First-principles data

When HoSc2FeB4 (C2/m) is calculated with PBE, the cell volume V is 441.3 Å³ and the number of atoms in the cell is 32. When SbAlNP (P222_1, #17) is calculated with PBEsol, the conventional cell volume is 145.8 Å³, the number of atoms in the cell is 8 and the volume per atom is 18.23 Å³. When BaSn2S3 (Pm, #6) is calculated with r2SCAN+rVV10, the conventional cell volume (Z = 4) is 640.8 Å³ and the volume per atom is 26.70 Å³. We ran SevenNet-0+D3(BJ) (machine-learned potential) on C7H7FO4 (P-1, #2) and found that its volume of the conventional unit cell (Z = 2) is 385.2 Å³. We ran PET-OMAD-S (machine-learned potential) on Pb4Te3Se (Pm-3m, #221) and found that its unit cell volume (8 atoms) is 258.6 Å³. When rubidium hexafluorozirconate (Fm-3m, #225) is calculated with r2SCAN+U, the cell volume V is 684.0 Å³ and the number of formula units Z is 4. We ran r2SCAN on TmCoIn5 (P4/mmm, #123) and found that its unit cell volume (7 atoms) is 151.3 Å³. We ran BLYP on strontium aluminum niobate (C2/m, #12) and found that its volume of the conventional unit cell is 249.7 Å³, its number of atoms in the cell is 20 and its volume per atom is 12.49 Å³. We ran SevenNet-0 (machine-learned potential) on tantalum dioxide fluoride (Imma, #74) and found that its unit cell volume (16 atoms) is 250.0 Å³ and its volume per atom is 15.62 Å³. When BiSnF5 (C2, #5) is calculated with r2SCAN+rVV10, the cell volume (Z = 20) is 2104 Å³ and the volume per atom is 15.03 Å³. We ran r2SCAN+rVV10 on CeHf3O8 (P-1, #2) and found that its volume of the conventional unit cell is 288.0 Å³ and its number of atoms in the cell is 24. We ran r2SCAN+U on Be3Mn4Ge3O12S (P-43n) and found that its unit-cell volume (46 atoms) is 604.9 Å³. We ran PET-OMat-S (machine-learned potential) on Ga6AlBN4As4 (P1, #1) and found that its unit cell volume is 257.6 Å³ and its number of atoms in the cell is 16. We ran PBEsol on BaSr3Mg2P4 (Cm) and found that its cell volume V is 540.0 Å³ and its number of formula units Z is 2. We ran PET-OMAD-S (machine-learned potential) on BaAg2SnS2Se2 (C2) and found that its unit cell volume is 411.5 Å³, its number of atoms in the cell is 16 and its volume per atom is 25.72 Å³. When AlN (Fm-3m) is calculated with PBEsol, the volume of the conventional unit cell is 66.11 Å³, the number of atoms in the cell is 8 and the volume per atom is 8.264 Å³.